{"compound": "hexagonal zinc telluride (ZnTe)", "space_group": "P6_422", "system": "absolute temperature 300 K", "method": "r2SCAN+rVV10", "median mean free path of heat-carrying phonons [nm]": 46, "median v_g (heat carriers) [km/s]": 2.0, "median relaxation time of heat-carrying phonons [ps]": 23}
{"compound": "tetragonal Cr5Ge3", "space_group": "I4/mcm", "system": "absolute temperature 600 K", "method": "DFT (r2SCAN)", "median mean free path of heat-carrying phonons [nm]": 3.4, "median v_g (heat carriers) [km/s]": 2.3, "median relaxation time of heat-carrying phonons [ps]": 1.4}
{"compound": "orthorhombic CoO6Pt3", "space_group": "Cmmm", "system": "absolute temperature 300 K", "method": "r2SCAN+U", "median mean free path of heat-carrying phonons [nm]": 120, "median v_g (heat carriers) [km/s]": 3.0, "median relaxation time of heat-carrying phonons [ps]": 35}
{"compound": "KCeSiS4", "space_group": "P21", "system": "at 300 K", "method": "r2SCAN+rVV10", "median mean free path of heat-carrying phonons [nm]": 15, "median v_g (heat carriers) [km/s]": 2.0, "median relaxation time of heat-carrying phonons [ps]": 6.3}
{"compound": "monoclinic Ca2HfO6Sn", "space_group": "P2_1/c", "system": "absolute temperature 600 K", "method": "DFT (r2SCAN)", "median mean free path of heat-carrying phonons [nm]": 19, "median v_g (heat carriers) [km/s]": 3.3, "median relaxation time of heat-carrying phonons [ps]": 4.5}
{"compound": "trigonal Ga2Mg2SSe4", "space_group": "P-3m1", "system": "absolute temperature 300 K", "method": "r2SCAN+rVV10", "median mean free path of heat-carrying phonons [nm]": 31, "median v_g (heat carriers) [km/s]": 2.2, "median relaxation time of heat-carrying phonons [ps]": 14}
{"compound": "tetragonal Al2AsCuSe2", "space_group": "I-4m2", "system": "absolute temperature 300 K", "method": "DFT (r2SCAN)", "median mean free path of heat-carrying phonons [nm]": 91, "median v_g (heat carriers) [km/s]": 2.5, "median relaxation time of heat-carrying phonons [ps]": 33}
{"compound": "orthorhombic ErMn2O5", "space_group": "Pbam", "system": "absolute temperature 600 K", "method": "r2SCAN+U", "median mean free path of heat-carrying phonons [nm]": 33, "median v_g (heat carriers) [km/s]": 3.3, "median relaxation time of heat-carrying phonons [ps]": 7.7}
{"compound": "orthorhombic inverse perovskite Ca3GeO", "space_group": "Pnma", "system": "absolute temperature 600 K", "method": "DFT (r2SCAN)", "median mean free path of heat-carrying phonons [nm]": 1.5, "median v_g (heat carriers) [km/s]": 2.2, "median relaxation time of heat-carrying phonons [ps]": 0.73}
{"compound": "rhombohedral Ni2O6SbSc", "space_group": "R3", "system": "absolute temperature 600 K", "method": "r2SCAN+U", "median mean free path of heat-carrying phonons [nm]": 38, "median v_g (heat carriers) [km/s]": 3.7, "median relaxation time of heat-carrying phonons [ps]": 8.0}
{"compound": "orthorhombic MgO4SnZn", "space_group": "Imma", "system": "absolute temperature 600 K", "method": "DFT (r2SCAN)", "median mean free path of heat-carrying phonons [nm]": 55, "median v_g (heat carriers) [km/s]": 3.5, "median relaxation time of heat-carrying phonons [ps]": 15}
{"compound": "Ca2RhSnO6", "space_group": "P21/c", "system": "at 300 K", "method": "DFT (r2SCAN)", "median mean free path of heat-carrying phonons [nm]": 37, "median v_g (heat carriers) [km/s]": 3.4, "median relaxation time of heat-carrying phonons [ps]": 9.5}